DFT results

* RbCeCl5 (C2/c): r²SCAN r2SCAN gap without the coupling 1.69 eV